{"formula": "BaB4O7", "sg": "Pnma", "xc": "r²SCAN", "volumetric mass density [g/cm3]": 4.55, "decomposition energy (negative if stable) [meV atom⁻¹]": -14, "cohesive energy (E_coh) [eV/atom]": 6.70, "measured": "BaB4O7 (monoclinic, P21/c): density 3.57 g/cm³ (single crystal)"}
{"formula": "Cs2ZnGeO4", "sg": "Pc", "case": "no spin", "xc": "r²SCAN+U", "volumetric mass density [g/cm3]": 5.38}
{"formula": "strontium nickel silicide SrNi5Si3", "sg": "Cmcm", "xc": "r²SCAN", "volumetric mass density [g/cm3]": 6.12, "cohesive energy (E_coh) [eV/atom]": 4.90, "density of states at the Fermi level [per eV per atom]": 0.47}
{"formula": "titanium cadmium oxide Ti2Cd4O", "sg": "P-3m1", "xc": "r²SCAN", "volumetric mass density [g/cm3]": 7.66, "decomposition energy (negative if stable) [meV atom⁻¹]": 48, "cohesive energy (E_coh) [eV/atom]": 3.16, "density of states at the Fermi level [per eV per atom]": 0.45}
{"formula": "copper iron bromide CuFeBr4", "sg": "P-42c", "xc": "r²SCAN+rVV10", "volumetric mass density [g/cm3]": 4.40, "decomposition energy (negative if stable) [meV atom⁻¹]": -26, "cohesive energy (E_coh) [eV/atom]": 3.09}
{"formula": "titanium manganese arsenide TiMn2As", "sg": "Cmcm", "xc": "r²SCAN", "volumetric mass density [g/cm3]": 6.79, "decomposition energy (negative if stable) [meV atom⁻¹]": 33, "cohesive energy (E_coh) [eV/atom]": 4.04, "density of states at the Fermi level [per eV per atom]": 0.62}
{"formula": "intermetallic KPt3CuAg", "sg": "P6/mmm", "xc": "r²SCAN", "volumetric mass density [g/cm3]": 11.99, "cohesive energy (E_coh) [eV/atom]": 4.24, "density of states at the Fermi level [per eV per atom]": 0.76}
{"formula": "rhenium trioxide", "sg": "P42/mnm", "xc": "GGA-PBE", "volumetric mass density [g/cm3]": 8.16, "decomposition energy (negative if stable) [meV atom⁻¹]": 197, "cohesive energy (E_coh) [eV/atom]": 5.78, "measured": "ReO3 (Pm-3m): density 7.43 g/cm³"}
{"formula": "cesium lithium bismuth sulfide CsLiBi2S4", "sg": "Cmcm", "xc": "GGA-PBE", "volumetric mass density [g/cm3]": 5.27, "decomposition energy (negative if stable) [meV atom⁻¹]": 6, "cohesive energy (E_coh) [eV/atom]": 3.23}
{"formula": "yttrium cadmium telluride Y4CdTe3", "sg": "Pm-3m", "xc": "r²SCAN+rVV10", "volumetric mass density [g/cm3]": 6.10, "decomposition energy (negative if stable) [meV atom⁻¹]": 57, "cohesive energy (E_coh) [eV/atom]": 4.50, "density of states at the Fermi level [per eV per atom]": 0.51}
{"formula": "intermetallic LiTi4MoAl4", "sg": "P4/m", "xc": "r²SCAN", "volumetric mass density [g/cm3]": 4.21, "cohesive energy (E_coh) [eV/atom]": 4.28, "density of states at the Fermi level [per eV per atom]": 0.44}
{"formula": "intermetallic ScTiSn", "sg": "P63/mmc", "xc": "GGA-PBE", "volumetric mass density [g/cm3]": 5.73, "decomposition energy (negative if stable) [meV atom⁻¹]": 126, "cohesive energy (E_coh) [eV/atom]": 4.58, "density of states at the Fermi level [per eV per atom]": 1.23}
{"formula": "NbON", "sg": "I41md", "xc": "r²SCAN", "volumetric mass density [g/cm3]": 5.17, "cohesive energy (E_coh) [eV/atom]": 6.59}
{"formula": "lithium gallate", "sg": "Pna21", "xc": "r²SCAN+rVV10", "volumetric mass density [g/cm3]": 4.25, "decomposition energy (negative if stable) [meV atom⁻¹]": -75, "cohesive energy (E_coh) [eV/atom]": 4.84, "measured": "density 4.187 g/cm³ (orthorhombic, point group mm2, single crystal)"}
{"formula": "Li4Mo5O10", "sg": "P-1", "xc": "r²SCAN+U", "volumetric mass density [g/cm3]": 5.62, "decomposition energy (negative if stable) [meV atom⁻¹]": 1}
{"formula": "TiP2Se3S3", "sg": "P-1", "xc": "r²SCAN", "volumetric mass density [g/cm3]": 3.23, "decomposition energy (negative if stable) [meV atom⁻¹]": 10, "cohesive energy (E_coh) [eV/atom]": 3.70}
{"formula": "CsAgO2", "sg": "Cmcm", "xc": "r²SCAN", "volumetric mass density [g/cm3]": 4.68, "decomposition energy (negative if stable) [meV atom⁻¹]": -39, "cohesive energy (E_coh) [eV/atom]": 3.07}
{"formula": "sodium lithium selenide NaLiSe", "sg": "F-43m", "xc": "GGA-PBEsol", "volumetric mass density [g/cm3]": 2.719, "mean NN distance [Å]": 2.785, "average distance from Li to its 4 nearest neighbors [Å]": 2.785, "average distance from Na to its 4 nearest neighbors [Å]": 2.785}
{"formula": "intermetallic TaOs", "sg": "P4/mmm", "xc": "r²SCAN", "volumetric mass density [g/cm3]": 19.27, "cohesive energy (E_coh) [eV/atom]": 8.34, "density of states at the Fermi level [per eV per atom]": 0.80}
{"formula": "InRe3Se4Br2", "sg": "P-1", "xc": "r²SCAN+rVV10", "volumetric mass density [g/cm3]": 7.59, "decomposition energy (negative if stable) [meV atom⁻¹]": 32, "cohesive energy (E_coh) [eV/atom]": 4.59}
{"formula": "lanthanum cobalt carbide LaCoC", "sg": "Cmcm", "xc": "r²SCAN+rVV10", "volumetric mass density [g/cm3]": 6.50, "cohesive energy (E_coh) [eV/atom]": 5.76, "density of states at the Fermi level [per eV per atom]": 0.45}
{"formula": "Zn2Au2Cr3O12", "sg": "C2", "xc": "GGA-PBE", "volumetric mass density [g/cm3]": 3.56, "decomposition energy (negative if stable) [meV atom⁻¹]": 31, "cohesive energy (E_coh) [eV/atom]": 4.44}
{"formula": "potassium osmium oxide K3Os2O7", "sg": "I4/mmm", "xc": "r²SCAN", "volumetric mass density [g/cm3]": 6.36, "cohesive energy (E_coh) [eV/atom]": 4.72, "density of states at the Fermi level [per eV per atom]": 0.57}
{"formula": "lithium nickel manganese oxide Li2NiMnO4", "sg": "P2", "xc": "r²SCAN+U", "volumetric mass density [g/cm3]": 4.71, "decomposition energy (negative if stable) [meV atom⁻¹]": 34}